CaMgCdAs<sub>2</sub> (P3m1) by r2SCAN meta-GGA => E<sub>form</sub> -0.95 eV per atom
TiNiSn (titanium nickel stannide) (F-43m), on the lattice of HfNiSn by SCAN => maximum local spin moment 0.000 Bohr magnetons